Simulation summary

According to PBEsol, Au3AgSn3 in Cm has a mean radius of the first coordination shell around the gold site of 2.888 Å.